Within r2SCAN, UNF (space group P4/nmm, no. 129) is found to have an energy offset ΔE to the next same-spin valence band of 0.00 eV.
CoCr(PO<sub>4</sub>)<sub>2</sub> (space group P2<sub>1</sub>/m, no. 11) was studied in r²SCAN+U, where its number of electrons in occupied 3d states per Co atom equals 6.8, its VBM-referenced center of mass of the occupied Co 3d partial DOS equals -5.29 eV, its number of electrons in occupied 3d states per Cr atom equals 4.0, its VBM-referenced center of mass of the occupied Cr 3d partial DOS equals -2.28 eV, its number of electrons in occupied 3p states per P atom equals 1.0 and its VBM-referenced center of mass of the occupied P 3p partial DOS equals -5.88 eV.
Within r²SCAN+U, cobalt(III) oxyfluoride (CoOF) (space group Pmn2<sub>1</sub>, no. 31) is found to have a maximum local magnetic moment of 2.82 μ_B and a J<sub>s</sub> of 0.00 T.
CaMg<sub>2</sub>Ga<sub>2</sub>N<sub>4</sub> (space group Cm, no. 8) (T = 600 K) was studied in r2SCAN, where its third-order force as a percentage of the second-order force for classical thermal displacements equals 23, its Γ<sub>4ph</sub> as a percentage of Γ<sub>total</sub> for heat-carrying phonons equals 10 and its 100 × κ<sub>C</sub>/(κ<sub>P</sub> + κ<sub>C</sub>) equals 10.
Al on Zn's site next to N on O's site in InGaZnO4 (space group P2/m) (an ordered alloy) was studied in r2SCAN (remark: Al_Zn–N_O(+5) has rearranged away from the named sites; Al_Zn–N_O(+5) may not be converged; the host may rearrange around Al_Zn–N_O(+5); N_O(+4) may not be converged), where its binding energy E<sub>b</sub> (energy cost of separating the pair) for Al<sub>Zn</sub><sup>+1</sup> + N<sub>O</sub><sup>+4</sup> -> (Al<sub>Zn</sub>-N<sub>O</sub>)<sup>+5</sup> equals -1.99 eV.
Within r²SCAN+rVV10, glassy SiO<sub>2</sub>-P<sub>2</sub>O<sub>5</sub> (molar ratio 96.9:3.1) (remark: a learned potential made the glass) is found to have a phonon heat capacity C<sub>v</sub>(500 K) in the harmonic approximation of 0.968 J/g·K and a phonon heat capacity C<sub>v</sub>(600 K) in the harmonic approximation of 1.03 J/g·K.
YSc3O6 (space group P21/m) was studied in r2SCAN, where its bulk modulus B<sub>0</sub> equals 182 GPa.
In<sub>2</sub>Bi (space group P6<sub>3</sub>/mmc, no. 194) was studied in r²SCAN+rVV10, where its calculated E<sub>gap</sub> equals 0.00 eV.
Ba<sub>3</sub>Rh<sub>2</sub>Zn<sub>4</sub> (space group C2/m, no. 12) was studied in r2SCAN, where its maximum ρλ over the transport axes equals 35.2 ×10⁻¹⁶ Ω m².
Within r2SCAN, Ti<sub>4</sub>WRu (space group P4/mmm, no. 123) is found to have an electronic density of states near the Fermi level (within about 0.2 eV) of 1.432 states/eV per atom, an intraband plasma frequency ω<sub>p</sub> (isotropic average) of 4.621 eV, an intraband plasma frequency ω<sub>p</sub> (E ∥ ab) of 5.153 eV, an intraband plasma frequency ω<sub>p</sub> (E ∥ c) of 3.311 eV, a direction-averaged resistivity scaling figure of merit (ρ<sub>0λ</sub>) of 7.249 10⁻¹⁶ Ω m² and a product of resistivity and electron mean free path in the ab plane of 5.836 10⁻¹⁶ Ω m².
Within HSE06, NiF3 (space group P2/m) is found to have a calculated E<sub>gap</sub> of 4.95 eV.
Within r²SCAN with HSE06 band edges, I on Se's site in FeSbSe (space group P21/c) is found to have an ε(+1/0) − E<sub>v</sub> of 0.75 eV and an E<sub>c</sub> − ε(+1/0) of 0.42 eV.
Within r²SCAN+U, lithium chromium titanium oxide (LiCrTiO<sub>4</sub>) (space group P4<sub>3</sub>22, no. 95) is found to have a bulk modulus B<sub>0</sub> of 137 GPa.
the ZrO<sub>2</sub>–Mo<sub>3</sub>Cr interface was studied in r2SCAN (remark: a learned potential made the glass; this method failed a lab check: effective work function on HfO₂), where its effective work function equals 4.062 eV.
Zr<sub>4</sub>CoN<sub>2</sub> (space group Cmcm, no. 63) was studied in a learned potential, quasi-harmonic to first order, on a structure that the potential relaxed and DFT didn't, where its coefficient of linear thermal expansion parallel to c at room temperature (machine learning force field) equals 5.5 ppm/K.
Within r2SCAN, Zr<sub>2</sub>CoAu (space group Amm2, no. 38) is found to have a number of electrons in occupied 4d states per Zr atom of 3.1, a centre of gravity of the occupied Zr 4d states with respect to the Fermi energy of -2.12 eV, a number of electrons in occupied 3d states per Co atom of 7.8, a centre of gravity of the occupied Co 3d states with respect to the Fermi energy of -2.01 eV, a number of electrons in occupied 5d states per Au atom of 9.4 and a centre of gravity of the occupied Au 5d states with respect to the Fermi energy of -5.89 eV.
Within PBE0, the complex formed by Ti on the Al site and Zn on the Al site (Ti<sub>Al</sub>–Zn<sub>Al</sub>) in aluminium nitride (AlN) (remark: at or just beyond a band edge in HSE06) is found to have an ε(-1/-2) − E<sub>v</sub> of 6.03 eV and an E<sub>c</sub> − ε(-1/-2) of 0.29 eV.
Within HSE06, the (10-10) surface of GaAl2N3 (space group P31m) (9.4 Å film) (remark: doubtful: it includes the strain energy of another functional's geometry) is found to have a surface energy σ of 2.16 J/m².
Within r2SCAN, Li2CeAs2 (space group P-3m1) is found to have a shear modulus of 33 GPa and an E of 81 GPa.
rock salt gallium monotelluride (space group Fm-3m, no. 225) was studied in r2SCAN, where its number of electrons in occupied 4s states per Ga atom equals 1.5, its centre of gravity of the occupied Ga 4s states with respect to the Fermi energy equals -5.51 eV, its number of electrons in occupied 4p states per Ga atom equals 1.7, its number of electrons in occupied 5s states per Te atom equals 1.7, its centre of gravity of the occupied Te 5s states with respect to the Fermi energy equals -11.60 eV and its number of electrons in occupied 5p states per Te atom equals 4.1.
Within PET-MAD-S 1.6 (machine-learned potential), Li<sub>2</sub>PdF<sub>3</sub>Cl (space group Amm2, no. 38) (remark: without LO-TO splitting) is found to have a highest Γ-point phonon frequency of 508 1/cm.
TaNbVMo (space group Imm2, no. 44) was studied in r2SCAN, where its bare Drude plasma energy equals 5.88 eV, its minimum unscreened plasma energy over polarizations equals 4.71 eV, its lowest plasmon frequency equals 14.59 eV, its Q<sub>LSP</sub> (−ε′/ε″) at 633 nm equals 0.08, its solar absorptivity of the opaque material equals 34 % and its luminous transmittance of a 10 nm thick film equals 18 %.
La6RhGe2S14 (space group P1) was studied in r2SCAN, where its mean net atomic charge of La from Bader analysis equals 1.94 e, its mean net atomic charge of Rh from Bader analysis equals 0.46 e, its mean net atomic charge of Ge from Bader analysis equals 1.44 e and its mean net atomic charge of S from Bader analysis equals -1.07 e.
iron arsenide sulfide (FeAsS) (space group P2<sub>1</sub>/c, no. 14) was studied in r2SCAN, where its F<sub>vib</sub> including zero-point energy at 50 K equals 53 meV atom⁻¹, its F<sub>vib</sub> including zero-point energy at 100 K equals 52 meV atom⁻¹, its F<sub>vib</sub> including zero-point energy at 200 K equals 43 meV atom⁻¹, its F<sub>vib</sub> including zero-point energy at 298 K equals 25 meV atom⁻¹, its F<sub>vib</sub> including zero-point energy at 600 K equals -67 meV atom⁻¹ and its F<sub>vib</sub> including zero-point energy at 1000 K equals -248 meV atom⁻¹.
CaRu<sub>2</sub>Zn<sub>2</sub>B (space group P4/mmm, no. 123) was studied in OFR2, where its electronic density of states near the Fermi level (within about 0.2 eV) equals 0.672 states/eV per atom.
Within HSE06, ScSbO4 (space group I41md) is found to have a calculated E<sub>gap</sub> of 3.03 eV.
FeNiAs4 (space group P2/m) was studied in r2SCAN, where its enthalpy of formation equals -0.22 eV atom⁻¹.
Sn<sub>2</sub>S<sub>3</sub>Te (space group C2/m, no. 12) was studied in LDA (remark: doubtful: it includes the strain energy of another functional's geometry), where its enthalpy of formation equals -0.38 eV atom⁻¹.
Within r²SCAN+rVV10, BiScS<sub>3</sub> (space group P2<sub>1</sub>/m, no. 11) (T = 300 K) is found to have a phonon frequency at which cumulative κ<sub>lat</sub> reaches 50% of the total of 34 1/cm and a phonon frequency at which cumulative κ<sub>lat</sub> reaches 90% of the total of 162 1/cm.
Within r2SCAN, RbNpO2(CO3) (space group Pmn21) is found to have a b-axis hole mass m<sub>h</sub>,b of 6.9 m_0 and an effective mass of holes in the a direction of 9.9 m_0.
Within HSE06+D3, carbon diselenide (CSe<sub>2</sub>) (space group P4<sub>2</sub>/mnm, no. 136) (P = 4 GPa) is found to have a volume strain ε<sub>V</sub> of -34.04 %.
Within r2SCAN, CaCuMg<sub>30</sub>O<sub>32</sub> (space group P4/mmm, no. 123) (T = 300 K) is found to have a single-grain lattice thermal conductivity κ<sub>l</sub> (a axis, 100 nm grain) of 10 W/(m K), an intragranular κ<sub>lat</sub> along the b axis (grain size 100 nm) of 10 W/(m K) and a grain-interior phonon thermal conductivity parallel to c at 100 nm grain size of 12 W/(m K).